DFT results

Compound	Symmetry	Theory	Result
Hf2Ru5B4	Pbam	r²SCAN	mean Bader basin volume (Hf) 11.9 Å³; mean Bader basin volume (Ru) 14.9 Å³; mean Bader basin volume (B) 7.9 Å³
hafnium iron arsenide (Hf3Fe4As4)	Pm	r²SCAN	mean Bader basin volume (Hf) 14.0 Å³; mean Bader basin volume (Fe) 13.0 Å³; mean Bader basin volume (As) 21.8 Å³
intermetallic BaCaPt4	F-43m	r²SCAN	mean Bader basin volume (Ba) 21.6 Å³; mean Bader basin volume (Ca) 13.1 Å³; mean Bader basin volume (Pt) 21.4 Å³
ScWMn	Imma	r²SCAN	mean Bader basin volume (Sc) 11.3 Å³; mean Bader basin volume (W) 23.1 Å³; mean Bader basin volume (Mn) 16.2 Å³